First-principles data

NiMn₂S₄ (space group Fd3̄m) by DFT-r2SCAN → shear modulus G 40.0 GPa, E 102 GPa, Poisson's ratio σ 0.28, mass per unit volume 4.18 g/cm^3, bulk modulus B 77.2 GPa, A^U 0.15
KLi₂PaBr₈ (space group C2/m) by r²SCAN+rVV10 → m*_h,b 1.7 m0, hole effective mass along the a axis 4.1 m0
InSn₅Se₆ (space group C2/m) by r²SCAN+rVV10 → DOS at the Fermi level (SOC included) 0.28 per eV per atom
CsRbGeCl₃Br (space group Amm2) by DFT-HSE06 (remark: doubtful: the cell and its end members may not have kept one structure) → enthalpy of mixing ΔH_mix from the I4mm end members Cs₂GeCl₃Br and Rb₂GeCl₃Br 1.649 meV atom⁻¹
La₃Ag₆In₅ (space group Immm) by DFT-r2SCAN → ε_2^inter(3 eV) 8.7, ε_2^inter(5 eV) 7.0
ScNb₃Fe₈ (space group R3m) by DFT-r2SCAN → B_0 156 GPa
MgMnGa₂ (space group P4/mmm) by DFT-r2SCAN → perceptual lightness L* 83, redness (a*) 1, yellowness (b*) 2, C* value in CIELAB color space 2
RbCdSbCl₆ (space group P312), (0001) biaxial strain, ε_∥ = +2.4%, ε_⊥ = 0 by DFT-r2SCAN → E_strain 4.512 meV atom⁻¹, mean biaxial stress (tension positive) 1.076 GPa